Computed values

CuPd3O4 (Pmna) (temperature: 300) was studied in Boltzmann equation in PET-MAD, on a structure that the potential relaxed and DFT didn't, where its mean LTC at room temperature (phonon Boltzmann equation, machine-learned force field) equals 36.92 W/m·K, its lattice thermal conductivity along the most conductive direction at room temperature from the Boltzmann transport equation with a machine-learned potential equals 40.79 W/m·K, its smallest eigenvalue of κ_lat (ML potential, phonon BTE, T = 300 K) equals 31.31 W/m·K, its ratio of maximum to minimum directional lattice thermal conductivity at room temperature from the Boltzmann transport equation with a machine learning interatomic potential equals 1.30, its MLIP-BTE average κ_lat at room temperature with no isotope scattering equals 39.14 W/m·K and its average fractional linewidth Γ/ω at room temperature from the phonon BTE with an ML potential equals 0.69 %. HgCd3Sb4AsP3 (P21) (temperature: 300) was studied in Boltzmann equation in PET-MAD, on a structure that the potential relaxed and DFT didn't, where its mean LTC at room temperature (phonon Boltzmann equation, machine-learned force field) equals 1.00 W/m·K, its lattice thermal conductivity along the most conductive direction at room temperature from the Boltzmann transport equation with a machine-learned potential equals 1.05 W/m·K, its smallest eigenvalue of κ_lat (ML potential, phonon BTE, T = 300 K) equals 0.95 W/m·K, its ratio of maximum to minimum directional lattice thermal conductivity at room temperature from the Boltzmann transport equation with a machine learning interatomic potential equals 1.11, its MLIP-BTE average κ_lat at room temperature with no isotope scattering equals 1.00 W/m·K and its average fractional linewidth Γ/ω at room temperature from the phonon BTE with an ML potential equals 2.14 %. wulfenite (lead molybdenum oxide) (temperature: 300) was studied in Boltzmann equation in PET-MAD, on a structure that the potential relaxed and DFT didn't, where its mean LTC at room temperature (phonon Boltzmann equation, machine-learned force field) equals 1.28 W/m·K, its lattice thermal conductivity along the most conductive direction at room temperature from the Boltzmann transport equation with a machine-learned potential equals 1.34 W/m·K, its smallest eigenvalue of κ_lat (ML potential, phonon BTE, T = 300 K) equals 1.17 W/m·K, its ratio of maximum to minimum directional lattice thermal conductivity at room temperature from the Boltzmann transport equation with a machine learning interatomic potential equals 1.15, its MLIP-BTE average κ_lat at room temperature with no isotope scattering equals 1.29 W/m·K and its average fractional linewidth Γ/ω at room temperature from the phonon BTE with an ML potential equals 5.18 %. Experimentally, PbMoO4 (I41/a) has a thermal conductivity of 1.5 W/(m K) (scheelite, single crystal, 298 K). Within Boltzmann equation in PET-MAD, on a structure that the potential relaxed and DFT didn't, BaSi4O9 (#188) (temperature: 300) is found to have a mean LTC at room temperature (phonon Boltzmann equation, machine-learned force field) of 5.29 W/m·K, a lattice thermal conductivity along the most conductive direction at room temperature from the Boltzmann transport equation with a machine-learned potential of 8.70 W/m·K, a smallest eigenvalue of κ_lat (ML potential, phonon BTE, T = 300 K) of 3.58 W/m·K, a ratio of maximum to minimum directional lattice thermal conductivity at room temperature from the Boltzmann transport equation with a machine learning interatomic potential of 2.43, a MLIP-BTE average κ_lat at room temperature with no isotope scattering of 5.35 W/m·K and an average fractional linewidth Γ/ω at room temperature from the phonon BTE with an ML potential of 1.34 %. Within Boltzmann equation in PET-MAD, on a structure that the potential relaxed and DFT didn't, AgGaSi2As4 (#82) (temperature: 300, grain: 50) is found to have a mean LTC at room temperature (phonon Boltzmann equation, machine-learned force field) of 7.03 W/m·K, a lattice thermal conductivity along the most conductive direction at room temperature from the Boltzmann transport equation with a machine-learned potential of 7.84 W/m·K, a smallest eigenvalue of κ_lat (ML potential, phonon BTE, T = 300 K) of 5.41 W/m·K, a ratio of maximum to minimum directional lattice thermal conductivity at room temperature from the Boltzmann transport equation with a machine learning interatomic potential of 1.45, a MLIP-BTE average κ_lat at room temperature with no isotope scattering of 7.10 W/m·K and an average fractional linewidth Γ/ω at room temperature from the phonon BTE with an ML potential of 0.97 %. LiAg3Mn2O6 (#12) (temperature: 300, grain: 50) was studied in Boltzmann equation in PET-OMat, on a structure that the potential relaxed and DFT didn't, where its mean LTC at room temperature (phonon Boltzmann equation, machine-learned force field) equals 16.06 W/m·K, its lattice thermal conductivity along the most conductive direction at room temperature from the Boltzmann transport equation with a machine-learned potential equals 21.71 W/m·K, its smallest eigenvalue of κ_lat (ML potential, phonon BTE, T = 300 K) equals 12.82 W/m·K, its ratio of maximum to minimum directional lattice thermal conductivity at room temperature from the Boltzmann transport equation with a machine learning interatomic potential equals 1.69, its MLIP-BTE average κ_lat at room temperature with no isotope scattering equals 16.26 W/m·K and its average fractional linewidth Γ/ω at room temperature from the phonon BTE with an ML potential equals 1.46 %. HgGa2SnP4 (I-42m) (temperature: 300, grain: 50) was studied in Boltzmann equation in PET-MAD, on a structure that the potential relaxed and DFT didn't, where its mean LTC at room temperature (phonon Boltzmann equation, machine-learned force field) equals 10.03 W/m·K, its lattice thermal conductivity along the most conductive direction at room temperature from the Boltzmann transport equation with a machine-learned potential equals 10.94 W/m·K, its smallest eigenvalue of κ_lat (ML potential, phonon BTE, T = 300 K) equals 8.21 W/m·K, its ratio of maximum to minimum directional lattice thermal conductivity at room temperature from the Boltzmann transport equation with a machine learning interatomic potential equals 1.33, its MLIP-BTE average κ_lat at room temperature with no isotope scattering equals 10.48 W/m·K and its average fractional linewidth Γ/ω at room temperature from the phonon BTE with an ML potential equals 0.61 %. Within Boltzmann equation in PET-MAD, on a structure that the potential relaxed and DFT didn't, Tl4Al3Ge3O12Cl (#218) (temperature: 300) is found to have a mean LTC at room temperature (phonon Boltzmann equation, machine-learned force field) of 0.99 W/m·K, a lattice thermal conductivity along the most conductive direction at room temperature from the Boltzmann transport equation with a machine-learned potential of 0.99 W/m·K, a smallest eigenvalue of κ_lat (ML potential, phonon BTE, T = 300 K) of 0.99 W/m·K, a ratio of maximum to minimum directional lattice thermal conductivity at room temperature from the Boltzmann transport equation with a machine learning interatomic potential of 1.00, a MLIP-BTE average κ_lat at room temperature with no isotope scattering of 0.99 W/m·K and an average fractional linewidth Γ/ω at room temperature from the phonon BTE with an ML potential of 4.95 %.